Calculated properties

We ran r²SCAN+U+rVV10 on InMnTlCl4 [P21/m] and found that its ΔEf is -1.25 eV atom⁻¹. When Ba2Ca2Bi2O [I4/mmm] is calculated with r²SCAN+rVV10, the ΔEf is -1.81 eV atom⁻¹.